Within DFT-r2SCAN, Zr6N (P-31m) is found to have a plasma frequency of 2.46 eV, a rms Fermi velocity of 2.36 ×10⁵ m/s, a resistivity times mean free path of 21.4 ×10⁻¹⁶ Ω m², a lowest plasma frequency of 2.34 eV, a highest plasma frequency of 2.69 eV and a resistivity times mean free path along best axis of 16.9 ×10⁻¹⁶ Ω m².
Zn3Ga4Al2 (P3m1) was studied in DFT-r2SCAN, where its plasma frequency equals 9.45 eV, its rms Fermi velocity equals 12.9 ×10⁵ m/s and its resistivity times mean free path equals 7.65 ×10⁻¹⁶ Ω m².
Within DFT-r2SCAN, cubic YFe4Zn (F-43m, #216) is found to have a plasma frequency of 3.42 eV, a rms Fermi velocity of 3.60 ×10⁵ m/s, a resistivity times mean free path of 19.0 ×10⁻¹⁶ Ω m² and a spin polarisation of current of 66 %.
Within DFT-r2SCAN, TaRu2Zn (P4/mmm) is found to have a plasma frequency of 4.78 eV, a rms Fermi velocity of 4.73 ×10⁵ m/s, a resistivity times mean free path of 11.3 ×10⁻¹⁶ Ω m², a lowest plasma frequency of 4.23 eV, a highest plasma frequency of 5.74 eV and a resistivity times mean free path along best axis of 8.95 ×10⁻¹⁶ Ω m².
Within DFT-r2SCAN, monoclinic YScW2C3 (Cm, #8) is found to have a plasma frequency of 3.09 eV, a rms Fermi velocity of 4.68 ×10⁵ m/s, a resistivity times mean free path of 25.5 ×10⁻¹⁶ Ω m², a lowest plasma frequency of 2.40 eV, a highest plasma frequency of 3.50 eV and a resistivity times mean free path along best axis of 20.3 ×10⁻¹⁶ Ω m².
rhombohedral TiZn3Ga3 (R-3m, #166) was studied in DFT-r2SCAN, where its plasma frequency equals 4.98 eV, its rms Fermi velocity equals 7.20 ×10⁵ m/s, its resistivity times mean free path equals 16.6 ×10⁻¹⁶ Ω m², its lowest plasma frequency equals 4.51 eV, its highest plasma frequency equals 5.20 eV and its resistivity times mean free path along best axis equals 16.2 ×10⁻¹⁶ Ω m².
orthorhombic MnNi2 (Cmcm, #63) was studied in DFT-r2SCAN, where its plasma frequency equals 5.45 eV, its rms Fermi velocity equals 4.92 ×10⁵ m/s, its resistivity times mean free path equals 9.82 ×10⁻¹⁶ Ω m², its lowest plasma frequency equals 5.07 eV, its highest plasma frequency equals 6.02 eV and its resistivity times mean free path along best axis equals 7.17 ×10⁻¹⁶ Ω m².
Within DFT-r2SCAN, tetragonal MgZr2Ir3 (P4/mmm, #123) is found to have a plasma frequency of 4.78 eV, a rms Fermi velocity of 5.24 ×10⁵ m/s, a resistivity times mean free path of 13.1 ×10⁻¹⁶ Ω m², a lowest plasma frequency of 3.73 eV, a highest plasma frequency of 6.37 eV and a resistivity times mean free path along best axis of 7.36 ×10⁻¹⁶ Ω m².
Within r2SCAN+rVV10, tetragonal Sr11Sb10 (I4/mmm, #139) is found to have a plasma frequency of 1.29 eV, a rms Fermi velocity of 2.80 ×10⁵ m/s, a resistivity times mean free path of 100 ×10⁻¹⁶ Ω m², a lowest plasma frequency of 1.26 eV, a highest plasma frequency of 1.35 eV and a resistivity times mean free path along best axis of 93.8 ×10⁻¹⁶ Ω m².
orthorhombic Sr3Mg2In3 (Immm, #71) was studied in DFT-r2SCAN, where its plasma frequency equals 3.56 eV, its rms Fermi velocity equals 5.91 ×10⁵ m/s, its resistivity times mean free path equals 25.4 ×10⁻¹⁶ Ω m², its lowest plasma frequency equals 2.91 eV, its highest plasma frequency equals 3.92 eV and its resistivity times mean free path along best axis equals 18.6 ×10⁻¹⁶ Ω m².
monoclinic Ca2Ag7Al3 (P2/m, #10) was studied in DFT-r2SCAN, where its plasma frequency equals 5.44 eV, its rms Fermi velocity equals 7.46 ×10⁵ m/s, its resistivity times mean free path equals 13.6 ×10⁻¹⁶ Ω m², its lowest plasma frequency equals 4.33 eV, its highest plasma frequency equals 6.20 eV and its resistivity times mean free path along best axis equals 10.8 ×10⁻¹⁶ Ω m².
Within DFT-r2SCAN, hexagonal Lu3Mn3Ga2Si (P-62m, #189) is found to have a plasma frequency of 1.96 eV, a rms Fermi velocity of 2.58 ×10⁵ m/s, a resistivity times mean free path of 35.6 ×10⁻¹⁶ Ω m², a lowest plasma frequency of 0.94 eV, a highest plasma frequency of 3.12 eV and a resistivity times mean free path along best axis of 14.4 ×10⁻¹⁶ Ω m².
Sn6PSe3S2 (C2/m) was studied in r2SCAN+rVV10, where its plasma frequency equals 3.80 eV, its rms Fermi velocity equals 7.23 ×10⁵ m/s, its resistivity times mean free path equals 25.7 ×10⁻¹⁶ Ω m², its lowest plasma frequency equals 3.58 eV, its highest plasma frequency equals 4.02 eV and its resistivity times mean free path along best axis equals 23.1 ×10⁻¹⁶ Ω m².
Within DFT-r2SCAN, MgPd8In2 (C2/m) is found to have a plasma frequency of 4.51 eV, a rms Fermi velocity of 5.87 ×10⁵ m/s, a resistivity times mean free path of 15.4 ×10⁻¹⁶ Ω m², a lowest plasma frequency of 4.12 eV, a highest plasma frequency of 5.03 eV and a resistivity times mean free path along best axis of 13.1 ×10⁻¹⁶ Ω m².
monoclinic Sc6Si2SeS3 (C2/m, #12) was studied in DFT-r2SCAN, where its plasma frequency equals 3.79 eV, its rms Fermi velocity equals 5.94 ×10⁵ m/s, its resistivity times mean free path equals 21.2 ×10⁻¹⁶ Ω m², its lowest plasma frequency equals 3.36 eV, its highest plasma frequency equals 4.01 eV and its resistivity times mean free path along best axis equals 18.7 ×10⁻¹⁶ Ω m².
Within DFT-r2SCAN, tetragonal Mg5Rh4Ir (P4/mmm, #123) is found to have a plasma frequency of 7.03 eV, a rms Fermi velocity of 7.59 ×10⁵ m/s, a resistivity times mean free path of 7.91 ×10⁻¹⁶ Ω m², a lowest plasma frequency of 6.52 eV, a highest plasma frequency of 7.27 eV and a resistivity times mean free path along best axis of 7.27 ×10⁻¹⁶ Ω m².